Computed values

## Cu4Si (I4/m)
r2SCAN meta-GGA results
conventional cell volume (Z = 2): 115.5 Å³
volume per atom: 11.55 Å³

## Au2SnSb (P4/mmm)
r2SCAN meta-GGA results
conventional cell volume: 92.49 Å³
number of atoms in the cell: 4